| Compound | Space group | Case | Functional | Remark | Result |
|---|---|---|---|---|---|
| CeTlNaS3 | P2_1/m | - | r²SCAN+rVV10 | - | mean net atomic charge of Na from Bader analysis 0.87 e; mean net atomic charge of Tl from Bader analysis 0.57 e; mean net atomic charge of Ce from Bader analysis 1.95 e; mean net atomic charge of S from Bader analysis -1.13 e |
| TiPtAu | P4/nmm | (110) surface, 9.5 Å film | PET-OMat-S (machine-learned potential) | - | surface energy γ 1.34 J m⁻² |
| PtPdIn4 | P4/mmm | on the lattice of PtPdSn4 | DFT (r2SCAN) | - | density of electronic states g(E) within roughly 0.2 eV on either side of the Fermi level 0.395 states/eV per atom |
| NaBiSe2 | R-3m | - | r²SCAN+rVV10 | - | electron band mass 0.21 m0 |
| HgNa2SiS3Se | Cm | - | r²SCAN+D3(BJ)-ATM | - | electron band mass 0.24 m0 |
| RbTl2CrBr6 | R-3 | - | r²SCAN+U+rVV10 shifted to the HSE06 gap | - | zero-frequency electronic refractive index 1.99; optical dielectric constant 3.97; n(589 nm) 2.08; optical birefringence (λ → ∞) 0.003; birefringence (λ = 589 nm) 0.004; Abbe number 14 |
| amorphous Ti–Hf–O (20.7 at.% Ti, 12.7 at.% Hf and 66.7 at.% O) | - | - | r²SCAN+rVV10 | a learned potential made the glass | density 6.085 g cm⁻³; Young's modulus of elasticity 131.847 GPa; average cation CN 5.887; average bond length 2.006 Å; energy of formation ΔEf -3.459 eV/atom |
| Al6NiCo3 | Amm2 | - | DFT-PBEsol | - | density 5.415 g cm⁻³; mean nearest-neighbor separation 2.435 Å; lattice parameter a 4.169 Å; unit cell dimension b 4.168 Å; cell length c 14.02 Å; ⟨dNN⟩ (Co site, 14-fold coordination) 2.667 Å |